Calculated properties

Q: What does SCAN give for ordered In0.5Al0.5P (#156)?
A: The m_e* is 0.36 m_e.

Task: estimate the r2SCAN+rVV10 result for Sn2ZrSeS5 (#156).
Answer: m_e* 0.61 m_e

Task: estimate the r2SCAN meta-GGA result for high-pressure orthorhombic FeP4.
Answer: m_e* 0.70 m_e

Task: estimate the PBE+D2 result for AlGa2PSb2 (#119) (using the Ga2AlPAs2 cell parameters) (remark: doubtful).
Answer: m_e* 0.31 m_e

Q: What does WC give for MgO (-3.6% (111) biaxial strain)?
A: The m_e* is 0.36 m_e.

Q: What does DFT (PBE) give for TiSiC2 (P3m1) (remark: doubtful)?
A: The m_e* is 0.31 m_e.

Q: What does DFT (PBEsol) give for SnCd3Sc2O8 (#8) (+2% [001] uniaxial strain)?
A: The m_e* is 0.30 m_e.

Q: What does r2SCAN+rVV10 give for CrRb2Se2 (#71)?
A: The m_e* is 0.78 m_e.